Simulation summary

Calculations on IrCuAl2 in No. 123 with PET-OMat-S (machine-learned potential) yield a G_VRH of 36.42 GPa, a Hill-averaged Young's modulus of 101.9 GPa, an elastic tensor component C11 of 275.1 GPa, an elastic tensor component C12 of 75.35 GPa, an elastic tensor component C13 of 149.6 GPa and an elastic tensor component C33 of 222.7 GPa.
With PBEsol, we obtain for potassium lanthanum sulfide (KLaS2) in No. 166 a G_VRH of 23.93 GPa, a Hill-averaged Young's modulus of 59.98 GPa, an elastic tensor component C11 of 84.79 GPa, an elastic tensor component C12 of 26.19 GPa, an elastic tensor component C13 of 23.48 GPa and an elastic tensor component C33 of 56.40 GPa.